{"formula": "Au2GaSb", "sg": "R3m", "xc": "r2SCAN", "unit cell volume (hexagonal axes, Z = 3) [Å³]": 256.6, "volume per atom [Å³]": 21.38}
{"formula": "CoPtP4", "sg": "P21/c", "xc": "r2SCAN", "unit cell volume (Z = 2) [Å³]": 172.9}
{"formula": "CaMg2Al2Se6", "sg": "P1", "xc": "PBEsol", "unit cell volume [Å³]": 303.3, "number of formula units Z": 1}
{"formula": "Ba2SeS", "sg": "R-3m", "xc": "HSE06", "unit cell volume (hexagonal axes) [Å³]": 415.4, "number of formula units Z": 3}
{"formula": "CaGa2Si2", "sg": "P63/mmc", "xc": "PET-OMAD-S (machine-learned potential)", "unit cell volume (Z = 2) [Å³]": 203.5}
{"formula": "rubidium germanium trichloride", "sg": "P213", "xc": "r2SCAN", "unit cell volume [Å³]": 706.8, "number of formula units Z": 4, "volume per atom [Å³]": 35.34}
{"formula": "Ag4CuIn3", "sg": "P3m1", "xc": "PBEsol", "unit cell volume (Z = 1) [Å³]": 146.9}
{"formula": "Li4SrAs2", "sg": "R-3m", "xc": "r2SCAN", "unit cell volume (hexagonal axes) [Å³]": 403.3, "number of atoms in the cell": 21, "volume per atom [Å³]": 19.21}
{"formula": "HgSn10As30", "sg": "R-3m", "xc": "r2SCAN+rVV10", "unit cell volume (hexagonal axes, Z = 3) [Å³]": 3038}
{"formula": "Sc2MgGeP4", "sg": "Pc", "xc": "r2SCAN+rVV10", "unit cell volume [Å³]": 1622, "number of formula units Z": 10, "volume per atom [Å³]": 20.28}
{"formula": "BaCa2Te3", "sg": "I4/mmm", "xc": "r2SCAN+rVV10", "unit cell volume [Å³]": 433.1, "number of atoms in the cell": 12}
{"formula": "Y4N2Br3Cl3", "sg": "Cm", "xc": "PBEsol", "unit cell volume [Å³]": 581.2, "number of formula units Z": 2}
{"formula": "CuInSn", "sg": "P42/mmc", "xc": "r2SCAN", "unit cell volume [Å³]": 128.3, "number of atoms in the cell": 6}
{"formula": "Mn3Co3Si2", "sg": "R3m", "xc": "r2SCAN", "unit cell volume (hexagonal axes, 24 atoms) [Å³]": 268.8, "volume per atom [Å³]": 11.20}
{"formula": "OsIrS4", "sg": "P2/m", "xc": "rVV10", "unit cell volume [Å³]": 110.0, "number of formula units Z": 1}
{"formula": "ordered Cs2.5K0.5Sb", "sg": "P-6m2", "xc": "r2SCAN", "unit cell volume [Å³]": 430.5, "number of atoms in the cell": 8}
{"formula": "ThSbSe", "sg": "P4/nmm", "xc": "r2SCAN", "unit cell volume [Å³]": 161.7, "number of formula units Z": 2}
{"formula": "Zr2Rh2AsP", "sg": "P-4m2", "xc": "PBEsol", "unit cell volume [Å³]": 106.7, "number of formula units Z": 1}
{"formula": "CaMgIrGe2", "sg": "I-4m2", "xc": "r2SCAN", "unit cell volume [Å³]": 188.9, "number of formula units Z": 2}
{"formula": "TiZrCu", "sg": "I4mm", "xc": "r2SCAN", "unit cell volume (6 atoms) [Å³]": 103.3}
{"formula": "TiNb5Ir2", "sg": "P-4m2", "xc": "r2SCAN", "unit cell volume [Å³]": 134.4, "number of formula units Z": 1}
{"formula": "ThBi2", "sg": "P4/nmm", "xc": "r2SCAN+SOC", "unit cell volume [Å³]": 193.2, "number of formula units Z": 2, "volume per atom [Å³]": 32.20}
{"formula": "MgYZnGa", "sg": "F-43m", "xc": "PBEsol", "unit cell volume [Å³]": 311.8, "number of formula units Z": 4, "volume per atom [Å³]": 19.49}
{"formula": "KNbO3", "sg": "Pm-3m", "xc": "r2SCAN+D3(BJ)-ATM", "unit cell volume (5 atoms) [Å³]": 63.48, "volume per atom [Å³]": 12.70}